formula  space group  functional  result
rhombohedral Rb$_2$Ta(IO$_3$)$_6$  R-3  DFT (r2SCAN)  energy above hull 45 meV/atom; cohesive energy 3.37 eV/atom; states at Fermi level 0.23 per eV per atom; unenhanced Sommerfeld coefficient 14.6 mJ/(mol K²); density 5.26 g/cm³; formation energy with spin-orbit coupling -0.837 eV/atom
rhombohedral Sc$_2$Zr$_2$Ir$_3$  R-3m  DFT (r2SCAN)  energy above hull 0.0 meV/atom; cohesive energy 6.80 eV/atom; states at Fermi level 0.38 per eV per atom; unenhanced Sommerfeld coefficient 6.23 mJ/(mol K²); density 10.46 g/cm³; formation energy with spin-orbit coupling -0.965 eV/atom
hexagonal Ba$_4$SrGa$_5$Sn  P-6m2  DFT (r2SCAN)  energy above hull 12 meV/atom; cohesive energy 3.10 eV/atom; states at Fermi level 0.29 per eV per atom; unenhanced Sommerfeld coefficient 7.6 mJ/(mol K²); density 5.49 g/cm³; formation energy with spin-orbit coupling -0.609 eV/atom
orthorhombic ZrTi$_2$As  Cmcm  DFT (r2SCAN)  energy above hull 21 meV/atom; cohesive energy 5.29 eV/atom; states at Fermi level 0.66 per eV per atom; unenhanced Sommerfeld coefficient 6.24 mJ/(mol K²); density 6.10 g/cm³